## Ni$_3$Cu$_5$ (Cm)
EAM (force field) results
volume of the unit cell: 186.1 Å³
number of formula units Z: 2

## MgYPdRh (F-43m)
r2SCAN meta-GGA results
volume of the unit cell: 290.1 Å³
number of atoms in the cell: 16

## Y$_3$ScAg$_2$ (P4/mmm)
r2SCAN meta-GGA results
conventional cell volume: 153.6 Å³
number of atoms in the cell: 6

## Nb$_5$Si$_3$ (P6$_3$/mcm)
PET-OMAD-S (machine-learned potential) results
unit cell volume: 255.9 Å³
number of atoms in the cell: 16

## TaTe$_2$ (R3m)
rVV10 results
volume of the unit cell (hexagonal axes, 9 atoms): 253.3 Å³

## La$_2$RhIr$_3$As$_4$ (P-4m2)
r2SCAN meta-GGA results
unit cell volume: 187.4 Å³
number of atoms in the cell: 10
volume per atom: 18.74 Å³

## C15 ZrCr2 (Fd-3m)
MACE-MPA-0 (machine-learned potential) results
cell volume (24 atoms): 368.6 Å³

## Zn2TeSe (P3m1)
Stillinger-Weber (force field) results
cell volume: 204.6 Å³
number of formula units Z: 2